Calculated properties

the study of a defect (r2SCAN, against HSE06's band edges, with one trapped carrier's self-interaction removed) predicts that P replacing S in BeS₂Zn (space group Pmc2₁) has a defect formation enthalpy at mid-gap EF under the growth conditions most favourable to the defect of 0.54 eV.
the study of a defect (r2SCAN+rVV10, against HSE06's band edges) predicts that interstitial Co in MgCdGe2As4 (space group I-4) has a defect formation enthalpy at mid-gap EF under the growth conditions most favourable to the defect of 2.78 eV and a formation energy of the interstitial with the Fermi level at midgap, referenced to the pure element of 1.76 eV.